According to PBEsol, Ge2Sn [I41/amd] has a volume of the conventional unit cell of 319.5 Å³ and a number of formula units Z of 4.
At the PBEsol level, Cu₂ZrBi₂ [P3̄m1] shows a unit cell volume of 113.8 Å³ and a number of atoms in the cell of 5.
According to r2SCAN, L11 CoPt [R3̄m] has a unit cell volume (hexagonal axes) of 80.34 Å³ and a number of formula units Z of 3.
According to r2SCAN, TiNi₂Cu [I4̄m2] has a volume of the conventional unit cell (8 atoms) of 94.00 Å³.
According to r2SCAN, Li8Hf3TiN8 [P-1] has a unit cell volume (40 atoms) of 386.4 Å³.
At the PBEsol level, LuVS4 [I41/amd] shows a volume of the unit cell of 537.4 Å³ and a number of formula units Z of 4.
According to r²SCAN+rVV10, Ba₃Ir [Cmmm] has a unit cell volume of 389.8 Å³ and a number of formula units Z of 2.
According to GFN1-xTB (tight binding), GaAlP₂ [P4̄m2] has a unit-cell volume of 87.66 Å³ and a number of atoms in the cell of 4.
According to optPBE-vdW, SnPb₅Te₆ [P3̄1m] has a unit cell volume (Z = 1) of 433.6 Å³.
At the r2SCAN level, Ba3SiSe5 [I4/mcm] shows a volume of the unit cell (36 atoms) of 1099 Å³.
At the r²SCAN+rVV10 level, TiSeTe [P3m1] shows a conventional cell volume (3 atoms) of 74.80 Å³.
According to PBEsol, Ta₄VSi₃ [I4/mcm] has a unit-cell volume (Z = 4) of 478.4 Å³.
At the PET-OMat-S (machine-learned potential) level, VS [P6̄m2] shows a unit cell volume of 26.63 Å³ and a number of formula units Z of 1.
At the LDA level, LaB6 [Pm-3m] shows a unit cell volume (Z = 1) of 69.04 Å³ and a volume per atom of 9.863 Å³.
At the PET-OMAD-S (machine-learned potential) level, half-Heusler TiPtGe [F-43m] shows a volume of the unit cell of 207.2 Å³, a number of formula units Z of 4 and a volume per atom of 17.26 Å³.
At the r2SCAN level, Ti3TaAl4 [C2] shows a volume of the conventional unit cell of 260.2 Å³ and a number of formula units Z of 2.
At the r2SCAN level, Yb₆Nb₃₄C₃₉ [I4/m] shows a conventional cell volume of 1852 Å³ and a number of formula units Z of 2.
At the r2SCAN level, Ti₈NiCu₃ [P4/mmm] shows a cell volume (Z = 1) of 180.3 Å³.
At the r2SCAN level, BeAl₂S₄ [I4̄2m] shows a unit cell volume (Z = 2) of 269.2 Å³ and a volume per atom of 19.23 Å³.
According to r2SCAN, Sc₄GeSe₃ [Pmmm] has a cell volume V (8 atoms) of 165.3 Å³ and a volume per atom of 20.66 Å³.
At the r2SCAN level, Co₃Rh₃Ga₂B [P6̄2m] shows a cell volume V of 108.6 Å³ and a number of formula units Z of 1.
At the PBEsol level, Zr₂Zn₃Sn₃ [Pmmm] shows a volume of the unit cell (8 atoms) of 153.8 Å³.
At the r²SCAN+rVV10 level, CsCuS₄ [P2₁2₁2₁] shows a cell volume V of 611.3 Å³, a number of atoms in the cell of 24 and a volume per atom of 25.47 Å³.
At the r2SCAN level, Fe₄Ir₂GaSi [P4̄m2] shows a conventional cell volume (Z = 1) of 100.6 Å³ and a volume per atom of 12.57 Å³.